Calculated properties

Q: What does r2SCAN give for a (10-10) film of Fe3Al (about 9 Å thick ({10-10} on the underlying hexagonal axes), with Mn for the outermost Fe)?
A: The magnetic moment is 1.9 μ_B/atom.

Task: estimate the LDA result for CsCl-type CoSi (Pm-3m) (+4.5% shear strain between [001] and [110]).
Answer: magnetic moment 0.1 μ_B/atom